Calculated properties

Fm-3m SrO (100) deposited on Pnnm CaBr2 (100) | r2SCAN+rVV10 | work of separation W_sep 0.166 J/m2 | minimum interfacial distance 3.37 Å | interfacial dipole -0.0676 eV
ScIn2AlN4 in R3m, +1% biaxial strain in the (0001) plane | PBEsol | theoretical lowest direct bandgap 1.648 eV
Pr2IrSi3 in P6/mmm, (11-21) surface | r2SCAN | surface energy per unit area 1.42 J/m2
Ge3N4 in No. 159 | LDA | theoretical lowest direct bandgap 2.365 eV
FeRh5Cu2 in No. 139 | r2SCAN | Fe 3d PDOS at EF (states/eV/Fe atom) 0.47 | Rh 4d PDOS at EF (states/eV/Rh atom) 1.07 | Cu 3d PDOS at EF (states/eV/Cu atom) 0.34
TaNb14Zn in No. 123 | r2SCAN | number of 5d electrons per tantalum atom in filled states 3.9 | occupied Ta 5d band center relative to the Fermi level -1.79 eV | number of 4d electrons per niobium atom in filled states 4.3 | occupied Nb 4d band center relative to the Fermi level -1.76 eV | number of 3d electrons per zinc atom in filled states 9.9 | occupied Zn 3d band center relative to the Fermi level -7.15 eV
Y3GaO in No. 221 | WC | cell volume per atom 20.0 Å3/atom
TaTiSi2As2 in No. 99 | PBEsol | DOS near EF (about ±0.2 eV) 0.267 states/eV per atom | isotropic shear modulus μ (Hill approximation) 109.6 GPa | Young's modulus E in the Hill approximation 266.1 GPa | elastic constant C11 281.6 GPa | elastic constant C12 96.83 GPa | elastic constant C13 78.90 GPa
Cu2ZnSiTeS3 in Cm, self-trapped hole | r2SCAN (remark: no self-trapped carrier was found) | polaron self-trapping energy 0.00 eV
Na2CdOF2 in No. 129 | r2SCAN+rVV10 | cell volume per atom 12.3 Å3/atom
Zr2WIn in No. 123 | r2SCAN | Zr 4d PDOS at EF (states/eV/Zr atom) 0.50 | W 5d PDOS at EF (states/eV/W atom) 0.63 | In 5s PDOS at EF (states/eV/In atom) 0.008 | In 5p PDOS at EF (states/eV/In atom) 0.31
Cmcm ZrSi2 (010) deposited on Pm-3m RbGeI3 (100) | r2SCAN+rVV10 (remark: this method failed a lab check: work of separation) | work of separation W_sep 1.55 J/m2